Simulation summary

formula & space group & functional & result \\
\hline
GaAl2P3 & P3m1 & r2SCAN+D3(BJ) & unit-cell volume (6 atoms) 120.9 Å³ \\
U$_{2}$Ni$_{3}$Si & P6$_{3}$/mmc, no. 194 & PBEsol & unit cell volume (12 atoms) 170.2 Å³ \\